Simulation summary

A thin (100)-oriented layer of Pd7Ni5 (thickness ≈ 11 Å, Au substituted for the outermost Ni) was studied in r2SCAN meta-GGA, where its net magnetic moment μ equals 0.48 Bohr magnetons per atom.